Simulation summary

Compound	Symmetry	System	Method	Remark	Result
Cu<sub>2</sub>GeS<sub>2</sub>Se	Imm2	-	v2-sregTM	-	density of states within about 0.2 eV of the Fermi energy 0.046 states/eV per atom
Cu<sub>2</sub>CaO<sub>3</sub>	Pmmn	-	r2SCAN shifted to the HSE06 gap	-	refractive index in the long-wavelength limit 2.35; clamped-ion dielectric permittivity ε(∞) 5.53; refractive index at a wavelength of 589 nm 2.55; birefringence in the long-wavelength limit 1.077; optical anisotropy Δn (589 nm) 1.435; E<sub>onset</sub> (direct absorption, α = 1/μm) 3.50 eV
La2AlSbTe6	Cm	-	r2SCAN+D3(BJ)	-	direction-averaged hole mass m<sub>h</sub> (harmonic mean) 0.528 m_0
AgCa<sub>2</sub>	I4/mmm	-	DFT-PBEsol	-	elastic stiffness c13 19.65 GPa; elastic stiffness c33 41.99 GPa; elastic stiffness c44 16.70 GPa; Poisson's ratio (Hill) 0.280; v<sub>L</sub> (polycrystal) 3.710 km/s; transverse elastic wave velocity in the polycrystal 2.049 km/s
cubic Laves phase Rh<sub>2</sub>Ca	-	-	DFT (r2SCAN)	metallic, and in good metals electrons carry most of the heat	Wiedemann–Franz estimate of κ<sub>e</sub> at T = 300 K 9.8 W m-1 K-1; bulk-to-shear modulus ratio 2.68; longitudinal wave speed c<sub>L</sub> 5.15 km/s; v<sub>t</sub> 2.57 km/s; mean acoustic wave velocity 2.89 km/s; Debye characteristic temperature 330 K; κ<sub>L</sub>,min 0.85 W m-1 K-1
W<sub>2</sub>CuBiO<sub>8</sub>	P-1	substitutional Mg on the Cu site	r2SCAN with HSE06 band edges	further charges may be stable	0–0 transition energy for hole capture starting from charge state 0 1.82 eV; d<sub>FC</sub> (hole capture, initial charge state 0) 0.69 eV; avg. phonon energy (h⁺ capture at q = 0) 68 meV; S (Huang–Rhys, lower bound) for h⁺ capture at q = 0 10.1; classical hole capture barrier from the configuration coordinate diagram (initial charge 0) 0.47 eV; luminescence band maximum for radiative capture of a hole by the defect with charge 0 1.14 eV
GdYH2Br4	P-6m2	-	r2SCAN+rVV10	-	energy offset ΔE to the next same-spin valence band 0.26 eV
M'-type TaYO<sub>4</sub>	-	substitutional N on the O site, at (x, y, z) = (0.27, 0.44, 0.99), Wyckoff 4g	r2SCAN with HSE06 band edges	further charges may be stable	(+3/+2) charge transition level above the VBM 1.63 eV; (+3/+2) charge transition level below the CBM 4.04 eV; (+2/+1) charge transition level above the VBM 1.70 eV; (+2/+1) charge transition level below the CBM 3.97 eV; (+1/0) charge transition level above the VBM 1.74 eV; (+1/0) charge transition level below the CBM 3.94 eV
MgGe3Br8	R-3m	-	r2SCAN+rVV10	-	effective mass of electrons in the (001) plane 0.33 m_0; c-axis electron effective mass 3.3 m_0
Ni<sub>2</sub>Si	Cmcm	-	DFT (r2SCAN)	-	principal component of the electric field gradient at the silicon site -1.40 ×10²¹ V/m²; (V<sub>xx</sub> − V<sub>yy</sub>)/V<sub>zz</sub> at the Si site 0.23
KNbO<sub>3</sub>/Ba<sub>x</sub>Pb<sub>1−x</sub>TiO<sub>3</sub> (x = 0.5) heterostructure, (001) orientation, at the in-plane lattice constant of Ba<sub>0.5</sub>Pb<sub>0.5</sub>TiO<sub>3</sub>	-	-	a dielectric-dependent hybrid + SOC	-	VBO (first layer − the second layer) -0.760 eV; theoretical energy gap of the first layer 2.929 eV; theoretical energy gap of the second layer 2.553 eV
Ca<sub>3</sub>N<sub>2</sub>	P-3m1	ε<sub>biax</sub> = +1.2% in the (10-10) plane	r2SCAN+D3(BJ)-ATM	-	mean atomic volume 17.0 A^3/atom
Co21Sn2B6	Fm-3m	-	DFT-PBEsol	-	mean atomic volume 9.8 A^3/atom
SnFe<sub>6</sub>Y<sub>12</sub>	Im-3	-	DFT (r2SCAN)	-	4d orbital population per Y atom (occupied states) 2.1; DOS-weighted average of E − E<sub>F</sub> over occupied Y 4d states -1.48 eV; 3d orbital population per Fe atom (occupied states) 6.8; DOS-weighted average of E − E<sub>F</sub> over occupied Fe 3d states -2.23 eV; 5s orbital population per Sn atom (occupied states) 1.4; DOS-weighted average of E − E<sub>F</sub> over occupied Sn 5s states -7.59 eV
Al<sub>3</sub>Y<sub>5</sub>C<sub>4</sub>	C2/m	rich: C	DFT (r2SCAN)	-	surface energy γ of the lowest-energy face in its most stable termination at the carbon-rich limit 0.89 J/m²; electron work function for the energetically most favorable surface orientation and termination in the carbon-rich limit 3.58 eV
Ag<sub>4</sub>MgSr<sub>2</sub>Ge<sub>3</sub>	P-4m2	-	DFT (r2SCAN)	-	ε<sub>2</sub>^inter(0.5 eV) 75; ε<sub>2</sub>^inter(0.75 eV) 38; ε<sub>2</sub>^inter(1 eV) 23; ε<sub>2</sub>^inter(1.25 eV) 19; ε<sub>2</sub>^inter(1.5 eV) 15; ε<sub>2</sub>^inter(2 eV) 11
spinel CdY<sub>2</sub>S<sub>4</sub>	-	(111) surface, outermost layer half a plane of Y, subsurface Cd, from the bulk band edges	r2SCAN+rVV10	-	surface IP 4.98 eV
La2Ni2I	P-6m2	-	r2SCAN+rVV10	-	ε<sub>2</sub>^inter(0.5 eV) 27; ε<sub>2</sub>^inter(0.75 eV) 12; ε<sub>2</sub>^inter(1 eV) 23; ε<sub>2</sub>^inter(1.25 eV) 31; ε<sub>2</sub>^inter(1.5 eV) 15; ε<sub>2</sub>^inter(2 eV) 11
RhNiCu2	R-3m	-	hybrid DFT (HSE06)	doubtful: it includes the strain energy of another functional's geometry	formation energy per atom 0.01 eV atom⁻¹
RuV2O6	Pnnm	-	r2SCAN+U	-	net magnetic moment μ 0.00 μ_B/atom
A15 W<sub>3</sub>Si	Pm-3n	-	Eliashberg theory (on r2SCAN's linear response, with PBEsol's spin-orbit correction)	-	electronic heat capacity coefficient calculated with r2SCAN, after any correction for spin-orbit interaction 5.41 mJ/(mol K²); anisotropic Migdal–Eliashberg critical temperature T<sub>c</sub> (r²SCAN, SOC-corrected where applicable) 1.1 K; r2SCAN electron-phonon coupling constant λ including any spin-orbit correction 0.47; r2SCAN-based isotropic Migdal–Eliashberg critical temperature corrected for spin-orbit interaction where applicable 1.1 K; defect-free London length λ<sub>L</sub> calculated with r2SCAN, including the spin-orbit correction if any 42 nm; coherence length ξ of the defect-free superconductor from r2SCAN, with any correction for spin-orbit interaction 606 nm
Pb on Cd2SeTe(110)	-	-	DFT (r2SCAN)	-	interfacial energy per unit area (γ<sub>int</sub>) 0.30 J/m²
Pd5ZnS	P4/mmm	-	DFT (r2SCAN)	-	average interband ε₂ between 800 and 2500 nm 46
SrCu2F11	I4/mcm	-	r2SCAN + SOC	-	MAE density -0.062 MJ/m³; magnetic anisotropy energy (MAE) -0.041 meV per magnetic atom